Calculated properties

Q: What does r2SCAN+rVV10 give for RbCeHgSe3 in Cmcm?
A: The calculated density is 5.95 g/cm3, the energy relative to competing phases is -11 meV atom⁻¹ and the cohesive energy Ec is 3.78 eV atom⁻¹.

Task: estimate the r2SCAN meta-GGA result for tetragonal LiSc2Rh5B2 in P4/mmm, No. 123.
Answer: calculated density 7.75 g/cm3, cohesive energy Ec 5.63 eV atom⁻¹ and N(EF) 0.148 per eV per atom

Q: What does GGA-PBE give for cubic TaCoGe in F-43m, No. 216?
A: The calculated density is 11.16 g/cm3 and the cohesive energy Ec is 6.12 eV atom⁻¹.

Q: What does r2SCAN meta-GGA give for trigonal LiOsWO6 in P-31c, No. 163?
A: The calculated density is 8.49 g/cm3 and the cohesive energy Ec is 5.70 eV atom⁻¹.

Task: estimate the r2SCAN meta-GGA result for hexagonal ScAlO3 in P63/mmc, No. 194.
Answer: calculated density 3.85 g/cm3, energy relative to competing phases 23 meV atom⁻¹ and cohesive energy Ec 6.79 eV atom⁻¹
Experimentally, ScAlO3 (perovskite, Pnma) has a density of 4.28 g/cm³.

Task: estimate the GGA-PBE result for orthorhombic LiTi2Cl6 in Fdd2, No. 43.
Answer: calculated density 2.65 g/cm3, energy relative to competing phases 53 meV atom⁻¹ and cohesive energy Ec 3.93 eV atom⁻¹

Q: What does r2SCAN meta-GGA give for cubic Rb2GeH6 in Fm-3m, No. 225?
A: The calculated density is 3.01 g/cm3, the energy relative to competing phases is 72 meV atom⁻¹ and the cohesive energy Ec is 2.25 eV atom⁻¹.

Q: What does r2SCAN+U+rVV10 give for triclinic Fe2OCl4 in P-1, No. 2?
A: The calculated density is 2.60 g/cm3.

Q: What does GGA-PBE give for Na2PdO2 in Immm?
A: The calculated density is 4.56 g/cm3, the energy relative to competing phases is 52 meV atom⁻¹ and the cohesive energy Ec is 3.46 eV atom⁻¹.
As measured, Na2PdO2 (orthorhombic) has a density of 4.6 g/cm³ (X-ray density, X-ray diffraction).

Task: estimate the r2SCAN meta-GGA result for orthorhombic Sr2Pt2H in Pmmn, No. 59.
Answer: calculated density 8.04 g/cm3, energy relative to competing phases 196 meV atom⁻¹, cohesive energy Ec 4.11 eV atom⁻¹ and N(EF) 0.30 per eV per atom

Q: What does r2SCAN+rVV10 give for rhombohedral LiAsF6 in R-3, No. 148?
A: The calculated density is 3.70 g/cm3, the energy relative to competing phases is -141 meV atom⁻¹ and the cohesive energy Ec is 3.88 eV atom⁻¹.

Task: estimate the r2SCAN+rVV10 result for RbKZrO3 in Cc.
Answer: calculated density 3.97 g/cm3, energy relative to competing phases 18 meV atom⁻¹ and cohesive energy Ec 5.43 eV atom⁻¹

Task: estimate the r2SCAN meta-GGA result for orthorhombic ZrVB4 in Cmmm, No. 65 (spin polarisation off).
Answer: calculated density 5.54 g/cm3, cohesive energy Ec 6.69 eV atom⁻¹ and N(EF) 0.235 per eV per atom

Q: What does r2SCAN meta-GGA give for tetragonal LuNi2Ge2 in I4/mmm, No. 139?
A: The calculated density is 9.43 g/cm3, the energy relative to competing phases is -27 meV atom⁻¹, the cohesive energy Ec is 4.93 eV atom⁻¹ and the N(EF) is 0.59 per eV per atom.

Q: What does r2SCAN meta-GGA give for tetragonal Mg3CuIn2 in P4/mmm, No. 123?
A: The calculated density is 5.03 g/cm3, the energy relative to competing phases is 35 meV atom⁻¹, the cohesive energy Ec is 2.40 eV atom⁻¹ and the N(EF) is 0.34 per eV per atom.

Task: estimate the r2SCAN meta-GGA result for Tl2Sn in I4/mmm.
Answer: calculated density 9.85 g/cm3, cohesive energy Ec 2.40 eV atom⁻¹ and N(EF) 0.486 per eV per atom

Q: What does r2SCAN+U give for Li4CoTiO6 in C2/m?
A: The calculated density is 3.80 g/cm3 and the energy relative to competing phases is 8 meV atom⁻¹.

Task: estimate the GGA-PBEsol result for cubic Au in Fm-3m, No. 225 (biaxial ε∥ = -2%, (001) plane).
Answer: calculated density 19.39 g/cm3, average distance from each atom to its closest neighbor 2.829 Å, shortest Au–neighbor distance in the first coordination shell 2.829 Å, longest Au bond length in the first coordination shell 2.906 Å and εzz (z normal to the (001) plane) 3.298 %
Experimentally, unstrained Au (native gold, Fm-3m) has a density of 19.3 g/cm³.

Task: estimate the r2SCAN meta-GGA result for NaZn4N3 in R-3m.
Answer: calculated density 5.61 g/cm3, energy relative to competing phases 21 meV atom⁻¹ and cohesive energy Ec 2.74 eV atom⁻¹

Task: estimate the r2SCAN meta-GGA result for orthorhombic TiNiSi in Pnma, No. 62.
Answer: calculated density 5.75 g/cm3, energy relative to competing phases -81 meV atom⁻¹, cohesive energy Ec 5.54 eV atom⁻¹ and N(EF) 0.12 per eV per atom

Task: estimate the r2SCAN+rVV10 result for cubic In3TaS4 in I-43m, No. 217.
Answer: calculated density 5.04 g/cm3, energy relative to competing phases 217 meV atom⁻¹ and cohesive energy Ec 4.22 eV atom⁻¹

Task: estimate the r2SCAN+rVV10 result for CrSF in Pmmn.
Answer: calculated density 3.72 g/cm3, energy relative to competing phases 134 meV atom⁻¹ and cohesive energy Ec 4.42 eV atom⁻¹

Task: estimate the r2SCAN+rVV10 result for orthorhombic CsFeScTe3 in Cmcm, No. 63.
Answer: calculated density 5.16 g/cm3, cohesive energy Ec 3.92 eV atom⁻¹ and N(EF) 0.141 per eV per atom

Q: What does r2SCAN+rVV10 give for tetragonal ZrMnSbN in P4/nmm, No. 129?
A: The calculated density is 6.48 g/cm3, the energy relative to competing phases is 231 meV atom⁻¹, the cohesive energy Ec is 5.16 eV atom⁻¹ and the N(EF) is 0.22 per eV per atom.

Task: estimate the r2SCAN+U result for tetragonal Ac2AlTiO6 in I4/mmm, No. 139.
Answer: calculated density 8.46 g/cm3

Q: What does r2SCAN+rVV10 give for Zr7Te5 in C2/m?
A: The calculated density is 6.55 g/cm3, the cohesive energy Ec is 5.41 eV atom⁻¹ and the N(EF) is 0.517 per eV per atom.

Task: estimate the r2SCAN meta-GGA result for orthorhombic ReRh2 in Cmcm, No. 63.
Answer: calculated density 15.64 g/cm3, energy relative to competing phases -33 meV atom⁻¹, cohesive energy Ec 6.33 eV atom⁻¹ and N(EF) 0.73 per eV per atom

Task: estimate the r2SCAN meta-GGA result for PtGe in P63/mmc.
Answer: calculated density 12.98 g/cm3, energy relative to competing phases 33 meV atom⁻¹, cohesive energy Ec 5.22 eV atom⁻¹ and N(EF) 0.41 per eV per atom

Q: What does r2SCAN meta-GGA give for EuTaO4 in I41/amd?
A: The calculated density is 7.22 g/cm3 and the cohesive energy Ec is 6.69 eV atom⁻¹.

Task: estimate the GGA-PBE result for rhombohedral Li5Fe2H13 in R-3, No. 148.
Answer: calculated density 1.94 g/cm3, energy relative to competing phases 98 meV atom⁻¹ and cohesive energy Ec 2.53 eV atom⁻¹

Task: estimate the r2SCAN meta-GGA result for BaCaZn2Si2 in P-6m2.
Answer: calculated density 4.22 g/cm3, energy relative to competing phases 27 meV atom⁻¹, cohesive energy Ec 3.21 eV atom⁻¹ and N(EF) 0.36 per eV per atom

Task: estimate the r2SCAN meta-GGA result for tetragonal Pt4Be3 in P4/mmm, No. 123.
Answer: calculated density 15.61 g/cm3, energy relative to competing phases 4 meV atom⁻¹, cohesive energy Ec 5.60 eV atom⁻¹ and N(EF) 0.25 per eV per atom